zinc-blende BP in F-43m, temperature: 300
functional: DFT-PBEsol
κ$_{lat}$,c (300 K, BTE, PBEsol): 502.27 W m-1 K-1
experiment: thermal conductivity = 4.6 W/(cm K) (zincblende)

Ga3Rh5O12 in R3, temperature: 300
functional: DFT-PBEsol
κ$_{lat}$,c (300 K, BTE, PBEsol): 24.43 W m-1 K-1

AgAlTe2 in I-42d, temperature: 300, grain: 20
functional: DFT-PBEsol
κ$_{lat}$,c (300 K, BTE, PBEsol): 2.03 W m-1 K-1